Simulation summary

orthorhombic As4 Ni4 Y3 (Immm) was studied in r2SCAN+rVV10, where its unit cell volume (22 atoms) equals 371.8 Å³.
monoclinic Li1 Na4 O6 Os1 (C2/m) was studied in r²SCAN, where its conventional cell volume equals 270.7 Å³ and its number of formula units Z equals 2.
tetragonal Al3 As2 P1 (I-4m2) was studied in PET-OMat-S (machine-learned potential), where its unit cell volume (Z = 2) equals 271.3 Å³.
Within r2SCAN+rVV10, monoclinic Hf1 Te4 (P2_1/m) is found to have a conventional cell volume of 331.8 Å³ and a number of formula units Z of 2.
monoclinic Co1 Ni1 S4 Si1 (Cm) was studied in PBEsol, where its cell volume equals 216.5 Å³ and its number of atoms in the cell equals 14.
tetragonal Al1 As2 Au1 Li2 (I-42d) was studied in HSE06, where its volume of the unit cell (Z = 4) equals 428.9 Å³.
monoclinic O7 Pb2 Sn1 Zr1 (C2) was studied in PBEsol, where its volume of the conventional unit cell (Z = 2) equals 302.8 Å³.
Within r²SCAN, monoclinic Na7 Nb1 Se8 Si1 (P2_1) is found to have a unit cell volume (Z = 2) of 889.4 Å³ and a volume per atom of 26.16 Å³.
Within r²SCAN, Ba3Pt2Cu (Pnma) is found to have a unit-cell volume of 725.5 Å³ and a number of atoms in the cell of 24.
monoclinic C1 Ta3 Ti1 (P2_1/m) was studied in PBEsol, where its volume of the unit cell equals 1202 Å³ and its number of atoms in the cell equals 80.
Within HSE06, cubic Cu1 Hf1 In1 Pt1 (F-43m) is found to have a cell volume of 270.8 Å³ and a number of atoms in the cell of 16.
Sr2MnSi2O7 melilite was studied in r²SCAN, where its cell volume V (Z = 2) equals 340.8 Å³.
monoclinic Ba7 Ca1 O72 Te8 W16 (Cm) was studied in r²SCAN, where its unit cell volume equals 3085 Å³, its number of formula units Z equals 2 and its volume per atom equals 14.83 Å³.
Within PBEsol, monoclinic Mg3 N4 Sn1 Sr1 (Cm) is found to have a cell volume V of 253.3 Å³ and a number of atoms in the cell of 18.
hexagonal ordered Sr0.5Ca0.5O (P-6m2) was studied in PBEsol, where its cell volume (4 atoms) equals 60.35 Å³.
rhombohedral Al1 Cr1 H6 (R-3) was studied in PET-OMat-S (machine-learned potential), where its unit cell volume (hexagonal axes) equals 207.8 Å³ and its number of atoms in the cell equals 24.
Within r²SCAN, cubic Nb1 Pt2 (Fd-3m) is found to have a unit cell volume (24 atoms) of 396.3 Å³ and a volume per atom of 16.51 Å³.
tetragonal Cu1 F6 K1 Mn1 (P4_2/mmc) was studied in r2SCAN+U, where its volume of the unit cell (Z = 2) equals 252.2 Å³.
hexagonal Ba1 O11 V6 (P6_3/mmc) was studied in PBE+D3, where its cell volume equals 376.2 Å³ and its number of atoms in the cell equals 36.
tetragonal Al1 O4 V1 (I4_1md) was studied in r²SCAN, where its unit cell volume (24 atoms) equals 222.2 Å³ and its volume per atom equals 9.260 Å³.
trigonal ordered Hg0.5Zn0.5S0.5Te0.5 (P3m1) was studied in Stillinger-Weber (force field), where its cell volume V equals 104.0 Å³ and its number of atoms in the cell equals 4.
Within r2SCAN+rVV10, tetragonal O1 Sc3 Sn1 (P4/mbm) is found to have a unit cell volume of 174.9 Å³, a number of formula units Z of 2 and a volume per atom of 17.49 Å³.
Within PET-MAD-S 1.6 (machine-learned potential), cubic Al3 B1 N4 (P-43m) is found to have a volume of the conventional unit cell of 73.47 Å³ and a number of atoms in the cell of 8.
Within PBEsol, orthorhombic Ca4 In1 Zn3 (Fmmm) is found to have a volume of the unit cell (32 atoms) of 789.3 Å³.